DFT results

[r2SCAN+rVV10] Bi2SbTe5 (space group R-3m, #166) (remark: the magnetic order is undecided): max. atomic moment = 0.73 Bohr magnetons, net magnetization = 0.04 T, absolute value of the spin polarization at EF = 45 %, energy change from FM to the most stable non-FM ordering = 0.0 meV per magnetic atom
[r²SCAN] HfTiCr3As5 (space group R3m): max. atomic moment = 2.96 Bohr magnetons, net magnetization = 0.00 T, absolute value of the spin polarization at EF = 0.00 %, energy change from FM to the most stable non-FM ordering = -18 meV per magnetic atom
[r2SCAN+rVV10] La2ScSi2 (space group P4/mbm): max. atomic moment = 0.14 Bohr magnetons, net magnetization = 0.04 T, absolute value of the spin polarization at EF = 8 %
[r²SCAN] Ti5CuSb2 (space group I4/mcm): max. atomic moment = 0.37 Bohr magnetons, net magnetization = 0.00 T, absolute value of the spin polarization at EF = 0.00 %, energy change from FM to the most stable non-FM ordering = -4 meV per magnetic atom
[r²SCAN] vacancy-ordered double perovskite WCs2Cl6 (remark: the magnetic order is undecided): max. atomic moment = 1.19 Bohr magnetons, net magnetization = 0.00 T, energy change from FM to the most stable non-FM ordering = 0.0 meV per magnetic atom
[r²SCAN] Sn2ZnAgTa2TiGe (space group Cm, #8) (remark: the magnetic order is undecided): max. atomic moment = 0.94 Bohr magnetons, net magnetization = 0.00 T, absolute value of the spin polarization at EF = 0.00 %
[r²SCAN] CoHf2SrP4 (space group P21/m, #11): max. atomic moment = 1.04 Bohr magnetons, net magnetization = 0.00 T, absolute value of the spin polarization at EF = 0.00 %, energy change from FM to the most stable non-FM ordering = -11 meV per magnetic atom
[r2SCAN+U] CrAlNiO4 (space group Imma, #74): max. atomic moment = 2.43 Bohr magnetons, net magnetization = 0.00 T, energy change from FM to the most stable non-FM ordering = -16 meV per magnetic atom